La2MgAl (P4/mmm, No. 123) was studied in r²SCAN, where its unit cell volume (4 atoms) equals 118.5 Å³.

Within PET-OMAD-S+D3(BJ) (machine-learned potential), Se2S (C2, No. 5) (remark: doubtful: it relaxed to a cell whose proportions differ from the given one's by over 8%) is found to have a unit cell volume (6 atoms) of 127.9 Å³.

Si2S3Cl2 (C2/m, No. 12) was studied in optB86b-vdW, where its unit cell volume equals 745.6 Å³ and its number of formula units Z equals 4.

Within HSE, IrB (Cmcm, No. 63) is found to have a unit cell volume (Z = 4) of 89.34 Å³ and a volume per atom of 11.17 Å³.

Within LDA, GaAl3Sb2As2 (Pm, No. 6) is found to have a unit cell volume of 201.1 Å³, a number of atoms in the cell of 8 and a volume per atom of 25.14 Å³.

Within r2SCAN+rVV10, Rb2MnSnS4 (I-4, No. 82) is found to have a unit cell volume of 454.7 Å³, a number of atoms in the cell of 16 and a volume per atom of 28.42 Å³.

CsCuZrS3 (Cmcm, No. 63) was studied in GGA-PBE, where its unit cell volume (24 atoms) equals 587.3 Å³.

Co3PdNi8 (C2/m, No. 12) was studied in EAM (force field), where its unit cell volume (Z = 2) equals 272.1 Å³ and its volume per atom equals 11.34 Å³.

Within PET-MAD-S 1.6 (machine-learned potential), ordered Zn0.5Cd0.5I2 (P2221, No. 17) is found to have a unit cell volume (12 atoms) of 486.7 Å³.

Rh2ZrS5 (Cmcm, No. 63) was studied in r2SCAN+rVV10, where its unit cell volume equals 545.0 Å³ and its number of atoms in the cell equals 32.

Within optB88-vdW, B1 RbF is found to have a unit cell volume (8 atoms) of 178.9 Å³.

ScSH (P-6m2) was studied in MS2, where its unit cell volume (3 atoms) equals 37.28 Å³.

Within r²SCAN, KNaNb2O6 (R3m, No. 160) is found to have a unit cell volume (hexagonal axes) of 381.9 Å³ and a number of atoms in the cell of 30.

Within PET-MAD-S 1.6 (machine-learned potential), Li2Pb (Fm-3m, No. 225) is found to have a unit cell volume of 285.9 Å³ and a number of atoms in the cell of 12.

Within r²SCAN, Ac2AsH3 (C2/m, No. 12) is found to have a unit cell volume (Z = 4) of 466.1 Å³.

Within r²SCAN, CaZnSbBr (P-3m1, No. 164) is found to have a unit cell volume (Z = 2) of 232.2 Å³.